Simulation summary

GdBiTe3 (#160) was studied in Boltzmann equation in r²SCAN+rVV10, where its mean width of the phonons, as a share of their frequency, at 300 K by the Boltzmann equation in r2SCAN equals 1.55 %.
Within Boltzmann equation in r²SCAN, K3Se5 (P1) is found to have a mean width of the phonons, as a share of their frequency, at 300 K by the Boltzmann equation in r2SCAN of 15.27 %.
Ru2NbIn (#225) (temperature: 300) was studied in Boltzmann equation in r²SCAN+rVV10, where its mean width of the phonons, as a share of their frequency, at 300 K by the Boltzmann equation in r2SCAN equals 0.32 % and its share of the lattice thermal conductivity that is tunnelling between modes at 300 K by the Boltzmann equation in r2SCAN equals 0.99 %.
Within Boltzmann equation in r²SCAN, Cs2Pb2O3 (#52) (temperature: 300) is found to have a mean width of the phonons, as a share of their frequency, at 300 K by the Boltzmann equation in r2SCAN of 9.70 %.
Within Boltzmann equation in r²SCAN+rVV10, Ag2ZnGeTe4 (#156) is found to have a mean width of the phonons, as a share of their frequency, at 300 K by the Boltzmann equation in r2SCAN of 8.92 %.